Calculated properties

Ag₄I₃Br (Pm3̄m, no. 221) by SevenNet-0 (machine-learned potential) => unit cell volume 225.9 Å³, number of formula units Z 1
4H-cadmium iodide by LDA => unit cell volume 199.9 Å³, number of atoms in the cell 6